Formula & Symmetry & Theory & Result \\
\hline
MgTi2O2(PO4)2 & P2_1/c, No. 14 & r2SCAN0 & volume of the conventional unit cell (30 atoms) 340.8 Å³ \\
Ag4Sn intermetallic & P2_1/m, No. 11 & r2SCAN+rVV10 & volume of the conventional unit cell (10 atoms) 181.1 Å³ \\